DFT results

## chalcopyrite ZnSiAs2 (I-42d)
DFT-r2SCAN results
electric field gradient Vzz at As: -14.2 ×10²¹ V/m²
EFG asymmetry parameter η at the As site: 0.80
absolute value of eQV_zz/h at the arsenic nucleus: 107 MHz
position of the highest-frequency peak in the arsenic NQR spectrum: 58.9 MHz

## rhombohedral V3WTe7Se (R3m, rhombohedral)
r²SCAN+rVV10 results
Se magnetic moment: -0.10 μ_B

## Y5PdS4 (C2/m)
DFT-r2SCAN results
PDOS(EF) of yttrium 4d orbitals per eV per atom of Y: 0.68
PDOS(EF) of palladium 4d orbitals per eV per atom of Pd: 0.098
PDOS(EF) of sulfur 3p orbitals per eV per atom of S: 0.072

## tetragonal Ba2SbAs2 (P4/mbm, tetragonal)
r²SCAN+rVV10 results
Fermi-level DOS including spin-orbit effects: 0.59 per eV per atom

## monoclinic BaFe2AsN2 (P21/m, monoclinic)
DFT-r2SCAN results
As 4p orbital occupancy per atom: 3.9
As 4p-band center vs. EF (occupied states): -3.47 eV
N 2p orbital occupancy per atom: 4.1
N 2p-band center vs. EF (occupied states): -4.08 eV

## triclinic FeS6F2 (P-1, triclinic), ferromagnetic (100) planes stacked antiferromagnetically
MS0 results
maximum site-projected spin moment: 3.605 μ_B

## tetragonal CuFeCrSe4 (copper iron chromium selenide) (P4122, tetragonal)
DFT-r2SCAN results
average Bader volume of Cu: 14.9 Å3
average Bader volume of Fe: 10.5 Å3
average Bader volume of Cr: 10.5 Å3
average Bader volume of Se: 25.0 Å3

## B2 ScIr (Pm-3m, cubic)
r²SCAN + spin-orbit coupling results
remark: The undoped crystal's own electrons and holes change the coefficient by 10 μV/K or more up to 10²⁰ per cm³ at 300 K, up to 10²¹ at 600 K and up to 10²¹ at 900 K, and the second set's often at heavier doping and lower temperature too. Those values, of which some even have their sign reversed, hang on the overlap, and on giving electrons and holes the same relaxation time. HSE06 gives these bands no gap
Seebeck coefficient S (undoped, DOS scattering, 300 K): 30 uV/K
Seebeck coefficient S (undoped, DOS scattering, 600 K): 51 uV/K
Seebeck coefficient S (undoped, DOS scattering, 900 K): 58 uV/K